DFT results

When TaBS (space group #164) is calculated with r²SCAN, the volume of the conventional unit cell (6 atoms) is 87.66 Å³ and the volume per atom is 14.61 Å³.
We ran GGA-PBEsol on 2H-Ag and found that its volume of the conventional unit cell is 33.38 Å³, its number of atoms in the cell is 2 and its volume per atom is 16.69 Å³.